r²SCAN run on Y2ScAl (P4mm, no. 99) finished: bare plasma frequency ω_pl = 2.16 eV, RMS Fermi velocity = 2.56 ×10⁵ m/s, ρ_0 × λ = 28.8 ×10⁻¹⁶ Ω m², minimum plasma frequency = 1.84 eV, ω_p,max = 2.31 eV, ρ × λ (best axis) = 26.0 ×10⁻¹⁶ Ω m²
PBEsol run on ordered Mg0.5Zn0.5SnP1.5Sb0.5 (P1, no. 1) finished: longitudinal sound speed in the polycrystalline material = 4.653 km s⁻¹, transverse acoustic velocity v_T in polycrystalline form = 2.512 km s⁻¹, Debye temperature derived from elastic moduli = 283.6 K